First-principles data

DFT-r2SCAN gives cubic In1 Li3 in Fm-3m a unit cell volume (16 atoms) of 293.4 Å³. EAM (force field) predicts that orthorhombic Co3 Fe3 Pt2 in Fmmm has a unit-cell volume (32 atoms) of 379.5 Å³. SevenNet-0 (machine-learned potential) gives tetragonal Cu1 Ti1 in P4/mmm a cell volume of 29.21 Å³ and a number of atoms in the cell of 2. DFT-r2SCAN predicts that Tl2Nb3S6 in R32 has a volume of the conventional unit cell (hexagonal axes) of 724.0 Å³ and a number of formula units Z of 3. RPBE gives stibnite Sb<sub>2</sub>S<sub>3</sub> in Pnma (remark: it relaxed far from the starting structure) a cell volume V (Z = 4) of 679.2 Å³. DFT-PBE gives Pt in Fm-3m a cell volume of 62.48 Å³, a number of atoms in the cell of 4 and a volume per atom of 15.62 Å³. DFT-r2SCAN predicts that orthorhombic Pt5 Ru4 Sb1 in Cmmm has a unit cell volume of 302.8 Å³, a number of formula units Z of 2 and a volume per atom of 15.14 Å³. DFT-r2SCAN gives tetragonal Ag1 Au1 Hf1 Zr1 in P4mm a volume of the unit cell of 78.42 Å³, a number of atoms in the cell of 4 and a volume per atom of 19.61 Å³. DFT (LDA) predicts that tetragonal N8 Sc7 Y1 in P4/mmm has a unit-cell volume (Z = 1) of 181.0 Å³. SevenNet-0 (machine-learned potential) gives tetragonal Al1 Cu1 Ni6 in P4/mmm a unit cell volume of 88.73 Å³, a number of formula units Z of 1 and a volume per atom of 11.09 Å³. DFT-r2SCAN predicts that orthorhombic As1 Ge1 S2 Sc1 in Pmn2<sub>1</sub> has a unit cell volume (10 atoms) of 223.0 Å³. PET-OMat-S (machine-learned potential) gives cubic Fe4 Ti1 Zn1 in F-43m a unit cell volume of 298.6 Å³, a number of formula units Z of 4 and a volume per atom of 12.44 Å³. MACE-MPA-0 (machine-learned potential) gives In3Ga5As8 in Cm a unit cell volume of 829.5 Å³ and a number of formula units Z of 2. DFT-r2SCAN predicts that UNi4P2 in P42/mnm has a unit cell volume of 179.9 Å³ and a number of atoms in the cell of 14. rev-vdW-DF2 predicts that cubic I1 Li1 in Fm-3m has a unit cell volume of 211.8 Å³ and a number of formula units Z of 4. DFT-PBEsol predicts that NbCrP in Pnma has a cell volume (Z = 4) of 158.5 Å³ and a volume per atom of 13.21 Å³. DFT-r2SCAN predicts that hexagonal Al2 B8 Sc1 V1 in P6mm has a cell volume (Z = 1) of 103.4 Å³. DFT (LDA) gives wurtzite AlN a volume of the conventional unit cell of 40.84 Å³ and a number of formula units Z of 2. DFT-r2SCAN predicts that LaCu4AuP2 in P4/mmm has a volume of the conventional unit cell (8 atoms) of 136.7 Å³ and a volume per atom of 17.09 Å³. DFT-r2SCAN predicts that tetragonal Al1 Mg2 Sn1 in I4/mmm has a unit cell volume of 167.2 Å³ and a number of formula units Z of 2. r2SCAN+U predicts that monoclinic Li1 O7 P2 V1 in P2<sub>1</sub> has a cell volume of 260.0 Å³ and a number of atoms in the cell of 22. SG4 gives trigonal C4 Si2 V1 W1 in P3m1 a cell volume V of 87.96 Å³ and a number of atoms in the cell of 8. DFT-PBE gives B2 ScRu in Pm-3m a unit cell volume (2 atoms) of 33.10 Å³ and a volume per atom of 16.55 Å³. DFT-PBEsol gives orthorhombic As1 Se1 Ta1 in Pbcm a unit cell volume of 225.7 Å³ and a number of formula units Z of 4. DFT-r2SCAN gives cubic Ag1 Al1 La1 Zn1 in F-43m a cell volume of 339.5 Å³, a number of atoms in the cell of 16 and a volume per atom of 21.22 Å³. DFT-PBEsol predicts that ScTiCu4Al2 in P4/mmm has a unit-cell volume of 110.1 Å³ and a number of atoms in the cell of 8. DFT-PBEsol gives KNdSe2 in R-3m (remark: not the ground state) a unit cell volume (hexagonal axes) of 357.5 Å³ and a number of formula units Z of 3. revPBE+D3 gives PbFCl-type SrClF a unit-cell volume (6 atoms) of 120.0 Å³. DFT-r2SCAN predicts that Mn23B6 in Fm-3m has a unit-cell volume (Z = 4) of 1305 Å³. HSEsol predicts that W3Mo5 in C2 has a volume of the conventional unit cell of 244.7 Å³ and a number of formula units Z of 2. PET-MAD-S 1.6 (machine-learned potential) predicts that orthorhombic Cs2 Hg1 S2 in Pbam has a unit cell volume of 374.4 Å³ and a number of formula units Z of 2. r2SCAN+rVV10 gives triclinic C<sub>17</sub>H<sub>15</sub>ClO<sub>3</sub>S in P-1 a unit cell volume (74 atoms) of 711.9 Å³.